| compound | space group | method | remark | result |
|---|---|---|---|---|
| PtNa$_3$Sb$_2$ | Immm | r2SCAN+rVV10 | - | cell volume (Z = 2) 297.5 Å³ |
| AsS$_2$ | C2/m | DFT (LDA) | - | cell volume 230.5 Å³; number of formula units Z 4; volume per atom 19.21 Å³ |
| Zn$_3$CuPt$_4$Ba$_2$ | P$\bar{4}$m2 | DFT (r2SCAN) | - | cell volume 202.4 Å³; number of atoms in the cell 10 |
| Ni$_2$RhFe | F$\bar{4}$3m | DFT-PBEsol | - | cell volume (Z = 4) 187.6 Å³; volume per atom 11.72 Å³ |
| copper monobromide (CuBr) | P6$_3$/mmc | GFN1-xTB (tight binding) | - | cell volume 90.20 Å³; number of atoms in the cell 4 |
| Bi$_2$Pd$_{15}$Sr$_3$ | P4/mmm | DFT (r2SCAN) | - | cell volume (20 atoms) 360.8 Å³ |
| Sr2IrSi2 | C2/m | DFT (r2SCAN) | - | cell volume 477.8 Å³; number of formula units Z 4; volume per atom 23.89 Å³ |
| VHf$_2$S$_4$Se$_2$ | P3m1 | rev-vdW-DF2 | - | cell volume 197.3 Å³; number of atoms in the cell 9; volume per atom 21.92 Å³ |
| CoRu | R$\bar{3}$m | DFT-PBEsol | not the ground state | cell volume (hexagonal axes) 71.39 Å³; number of formula units Z 3 |
| Pd$_2$NiRb$_2$S$_4$ | Fmmm | DFT (r2SCAN) | - | cell volume (Z = 4) 875.2 Å³ |
| Sb$_2$Se$_2$Te | R3m | r2SCAN+D3(BJ) | - | cell volume (hexagonal axes) 431.9 Å³; number of atoms in the cell 15; volume per atom 28.79 Å³ |
| GaPdMgLi | F$\bar{4}$3m | DFT (r2SCAN) | - | cell volume 240.3 Å³; number of formula units Z 4 |
| PtRh$_2$Ru | P4/mmm | mBEEF | - | cell volume 54.69 Å³; number of atoms in the cell 4; volume per atom 13.67 Å³ |
| AuAg2In | I4/mmm | PET-OMAD-S (machine-learned potential) | - | cell volume 142.0 Å³; number of formula units Z 2 |
| AuK$_2$Cs$_3$As$_2$ | R$\bar{3}$m | DFT (r2SCAN) | - | cell volume (hexagonal axes, Z = 3) 878.4 Å³ |
| LiTaPtCd | F-43m | DFT-PBEsol | - | cell volume (Z = 4) 248.5 Å³ |
| Al$_2$InP$_3$ | Imm2 | SevenNet-0+D3(BJ) (machine-learned potential) | - | cell volume 261.8 Å³; number of formula units Z 2 |
| Mo$_2$Ti | Cmmm | DFT (r2SCAN) | - | cell volume (12 atoms) 187.7 Å³ |
| Ba$_{10}$As$_5$ClBr$_4$ | R$\bar{3}$m | PET-OMat-S (machine-learned potential) | - | cell volume (hexagonal axes) 2371 Å³; number of atoms in the cell 60 |
| Ga$_2$GeSiO$_7$ | Cm | DFT-PBE | - | cell volume (Z = 2) 252.4 Å³ |
| PdZrSb | Pnma | PET-OMat-S (machine-learned potential) | - | cell volume 239.5 Å³; number of atoms in the cell 12 |
| Rh$_6$ScP$_4$ | P$\bar{6}$ | DFT (r2SCAN) | - | cell volume (Z = 1) 154.0 Å³ |
| cadmium(II) selenide (CdSe) | R3m | hybrid DFT (HSE06) | - | cell volume (hexagonal axes, Z = 9) 522.0 Å³ |
| Ga$_2$Mg$_6$N | Fm$\bar{3}$m | DFT (r2SCAN) | - | cell volume (Z = 4) 630.9 Å³; volume per atom 17.52 Å³ |
| Mg4Sn3 | Immm | optB88-vdW | - | cell volume (Z = 2) 333.8 Å³ |
| Zn$_3$BeSe$_4$ | P$\bar{4}$m2 | r2SCAN+D3(BJ) | - | cell volume (Z = 1) 167.5 Å³ |
| Pb$_5$Si$_3$ | R3m | DFT-PBEsol | - | cell volume (hexagonal axes, 24 atoms) 775.2 Å³ |
| RhYO$_3$ | Pnma | DFT (r2SCAN) | - | cell volume (20 atoms) 228.0 Å³ |
| Ga3NPAs | Cm | BEEF-vdW | - | cell volume 221.5 Å³; number of formula units Z 2 |
| strontium lutetium oxide (SrLu$_2$O$_4$) | Fd$\bar{3}$m | r2SCAN+U | - | cell volume 887.0 Å³; number of formula units Z 8 |
| RuSi$_2$ | Fm$\bar{3}$m | PET-OMAD-S (machine-learned potential) | - | cell volume (Z = 4) 177.3 Å³ |
| BSi$_2$Bi | I$\bar{4}$2d | DFT-PBEsol | - | cell volume (16 atoms) 306.4 Å³; volume per atom 19.15 Å³ |